## cubic Co<sub>3</sub>Ge (Fm-3m)
r2SCAN results
shear modulus: 81.6 GPa
Young's modulus: 215 GPa
Poisson ratio: 0.32
density: 9.18 g/cm³
hydrostatic bulk modulus: 199 GPa
universal anisotropy index: 1.2

## orthorhombic LaNi<sub>5</sub>Sn<sub>2</sub> (Immm)
r2SCAN results
field gradient Vzz (La): -10.4 ×10²¹ V/m²
field gradient's asymmetry (La): 0.93
quadrupole coupling size (La): 52.0 MHz
highest NQR line (La): 10.1 MHz
field gradient Vzz (Sn): -13.1 ×10²¹ V/m²
field gradient's asymmetry (Sn): 0.30

## monoclinic Ga<sub>2</sub>Ti<sub>3</sub>Zn<sub>4</sub> (C2/m)
r2SCAN results
states at the Fermi level per eV per atom of its element (Ti 3d): 1.17
states at the Fermi level per eV per atom of its element (Zn 3d): 0.015
states at the Fermi level per eV per atom of its element (Ga 4s): 0.006
states at the Fermi level per eV per atom of its element (Ga 4p): 0.11

## monoclinic Hf<sub>3</sub>Se<sub>10</sub>Ta<sub>2</sub> (C2/m), 2D form, 1L
rVV10 results
cleavage energy: 0.43 J/m2

## cubic BaBr<sub>8</sub>K<sub>6</sub> (Fm-3m)
r2SCAN+rVV10 results
energy above hull: 39 meV/atom
cohesive energy: 3.36 eV/atom
density: 2.96 g/cm³

## MoAl5 (P6322)
PBEsol results
density of states within about 0.4 eV of the Fermi level: 0.200 states/eV per atom

## cubic BeRu<sub>2</sub>Ta (Fm-3m)
r2SCAN results
volume: 13.5 Å³/atom

## orthorhombic B<sub>4</sub>CaMn (Cmmm)
r2SCAN results
nearest neighbours (B–B): 1.71 Å
nearest neighbours (Mn–B): 2.23 Å
nearest neighbours (Ca–B): 2.61 Å